First-principles data

Calculations on K3Na3O2S in Cm with r2SCAN yield a volume of the conventional unit cell of 435.7 Å³ and a number of atoms in the cell of 18.
With PET-MAD-S 1.6 (machine-learned potential), we obtain for Nb2Cu in P21/m a unit-cell volume of 95.66 Å³ and a number of atoms in the cell of 6.
With r2SCAN, we obtain for tetragonal Ag₂Lu in #139 a unit cell volume (6 atoms) of 120.8 Å³.
With r2SCAN, we obtain for orthorhombic Al₂Mo in #65 a cell volume (12 atoms) of 180.3 Å³.
Calculations on AlTa3O8 in Cmmm with r2SCAN yield a cell volume V (24 atoms) of 263.3 Å³.
With r2SCAN+rVV10, we obtain for rhombohedral O₉Te₄ in #148 a unit cell volume (hexagonal axes, 78 atoms) of 1090 Å³ and a volume per atom of 13.97 Å³.
Calculations on tetragonal CoPt₂ in #139 with r2SCAN yield a cell volume V (Z = 2) of 84.12 Å³ and a volume per atom of 14.02 Å³.
Calculations on rhombohedral O₅SiZn₃ in #160 with r2SCAN yield a unit-cell volume (hexagonal axes) of 339.9 Å³ and a number of atoms in the cell of 27.